Calculated properties

## Cu2AlGaO4 (P2/m)
DFT-HSE06 results
unit cell volume: 83.80 Å³
number of formula units Z: 1

## KCuBr3 (P21/c)
r2SCAN+rVV10 results
cell volume: 545.6 Å³
number of formula units Z: 4

## Ca3CuAl3Si2 (P-62m, hexagonal)
DFT-PBEsol results
cell volume: 174.6 Å³
number of atoms in the cell: 9

## In5SnTe6 (P-3m1, trigonal)
vdW-DF-cx results
unit cell volume: 358.9 Å³
number of atoms in the cell: 12

## K2BaSrSb2 (P-4m2, tetragonal)
SCAN+rVV10 results
cell volume V: 264.4 Å³
number of formula units Z: 1
volume per atom: 44.06 Å³

## Pb2CdZnSe4 (Pm, monoclinic)
PET-OMat-S (machine-learned potential) results
unit cell volume (8 atoms): 261.2 Å³
volume per atom: 32.65 Å³

## La4ZrSb5 (I4/m, tetragonal)
DFT-r2SCAN results
cell volume (20 atoms): 656.8 Å³

## Cd2P3Cl (C2/c)
r2SCANh results
unit cell volume: 541.4 Å³
number of formula units Z: 4

## BaAg2P4 (Fddd, orthorhombic)
DFT-r2SCAN results
unit cell volume (Z = 8): 1226 Å³

## Cu2HgSiTe2S2 (C2)
DFT-r2SCAN results
unit cell volume (Z = 2): 372.6 Å³

## Fe2HfSi2 (Pbcm, orthorhombic)
SevenNet-l3i5 (machine-learned potential) results
unit cell volume (20 atoms): 261.9 Å³

## TaVMoO8 (Cm, monoclinic)
MACE-MPA-0 (machine-learned potential) results
unit cell volume (22 atoms): 306.7 Å³
volume per atom: 13.94 Å³

## Cs3RbAu2P2 (Pm)
DFT (LDA) results
unit cell volume: 248.2 Å³
number of formula units Z: 1
volume per atom: 31.02 Å³

## α-quartz SiO2 (P3221)
non-SCC DFTB (tight binding) results
volume of the unit cell (Z = 3): 110.6 Å³

## ZrTiS4 (P21, monoclinic)
DFT-PBE results
volume of the conventional unit cell: 233.4 Å³
number of atoms in the cell: 12

## RbAgBr2 (P4/nmm)
DFT-PBEsol results
unit cell volume (Z = 2): 261.3 Å³

## Sc4PAsBi2 (P2/m)
DFT-r2SCAN results
unit cell volume: 184.7 Å³
number of formula units Z: 1

## ZrCuSiAs (P4/nmm, tetragonal)
DFT-r2SCAN results
unit cell volume: 129.3 Å³
number of atoms in the cell: 8

## Rb3LaP2S8 (P21, monoclinic)
r2SCAN+rVV10 results
unit cell volume (28 atoms): 756.3 Å³

## TiSe2 (Pbcn, orthorhombic)
PET-OMAD-S (machine-learned potential) results
unit-cell volume (Z = 4): 250.0 Å³

## TmPtIn (P-62m, hexagonal)
DFT-r2SCAN results
cell volume V (Z = 3): 188.6 Å³
volume per atom: 20.96 Å³

## Li2SrAsH (Cmcm, orthorhombic)
DFT-r2SCAN results
unit cell volume: 346.1 Å³
number of atoms in the cell: 20

## TiO2 (P3121)
DFT-PBE results
unit cell volume (9 atoms): 180.8 Å³

## Au3VTe4 (P-43m, cubic)
DFT-HSE06 results
volume of the unit cell: 250.3 Å³
number of atoms in the cell: 8

## RbHS3 (P21, monoclinic)
r2SCAN+rVV10 results
unit cell volume (10 atoms): 241.5 Å³
volume per atom: 24.15 Å³

## Zr3Ti3CuSe2 (P-62m, hexagonal)
DFT-r2SCAN results
unit-cell volume (9 atoms): 157.8 Å³

## PrMgIn (P-62m, hexagonal)
DFT-r2SCAN results
unit-cell volume (9 atoms): 248.8 Å³

## CuRu2Cl6 (Cm)
DFT-r2SCAN results
unit cell volume: 367.6 Å³
number of formula units Z: 2
volume per atom: 20.42 Å³

## trigonal Te
AM05 results
volume of the unit cell (3 atoms): 97.65 Å³

## Li2InGaTe4 (I-4)
DFT-PBEsol results
unit cell volume: 493.6 Å³
number of formula units Z: 2

## V5Au (Cmmm, orthorhombic)
optB88-vdW results
conventional cell volume: 168.0 Å³
number of atoms in the cell: 12
volume per atom: 14.00 Å³

## Y2VPt9 (P4/mmm, tetragonal)
DFT-r2SCAN results
volume of the unit cell (Z = 1): 196.6 Å³